According to r2SCAN meta-GGA, Ta3Ni2Si (space group Fd-3m) has a d_NN(Ni–Si) of 2.40 Å and a d_NN(Ta–Ni) of 2.66 Å.
According to r2SCAN+rVV10, BaThAs₂ (space group R3̄m) has a d_NN(Th–As) of 3.01 Å and a d_NN(Ba–As) of 3.33 Å.
According to r2SCAN+U, Ba5Sm8Mn4O21 (space group I4/m) has a d_NN(Mn–O) of 2.04 Å, a d_NN(Sm–O) of 2.33 Å and a d_NN(Ba–O) of 2.65 Å.
According to r2SCAN meta-GGA, Pd₃Al₇ (space group Im3̄m) has a d_NN(Pd–Al) of 2.55 Å.
At the r2SCAN+rVV10 level, Ca₂PuI₆ (space group C2/m) shows a d_NN(Ca–I) of 3.13 Å and a d_NN(Pu–I) of 3.20 Å.
According to r2SCAN+rVV10, Y₆GaTe₅ (space group C2/m) has a d_NN(Y–Ga) of 2.84 Å and a d_NN(Y–Te) of 3.07 Å.
At the r2SCAN meta-GGA level, Fe₅Rh₆Cu (space group Cmmm) shows a d_NN(Fe–Rh) of 2.55 Å and a d_NN(Rh–Cu) of 2.61 Å.
At the r2SCAN meta-GGA level, Ba₃FeO₅ (space group Pnma) shows a d_NN(Fe–O) of 1.76 Å and a d_NN(Ba–O) of 2.57 Å.
At the r2SCAN meta-GGA level, Sc₃ZrAu₄ (space group R3̄m) shows a d_NN(Sc–Au) of 2.91 Å and a d_NN(Zr–Au) of 2.94 Å.
According to r2SCAN+rVV10, C₁₀H₁₃NOS (space group P1̄) has a d_NN(H–N) of 1.02 Å, a d_NN(C–H) of 1.08 Å, a d_NN(C–O) of 1.32 Å, a shortest C–C bond length of 1.38 Å and a d_NN(C–S) of 1.68 Å.
According to r2SCAN+rVV10, Cs6AgBr5 (space group C2/m) has a d_NN(Cs–Br) of 3.58 Å and a d_NN(Cs–Ag) of 3.68 Å.
At the r2SCAN meta-GGA level, Sc₆TcO₁₂ (space group R3̄) shows a d_NN(Tc–O) of 1.91 Å and a d_NN(Sc–O) of 2.03 Å.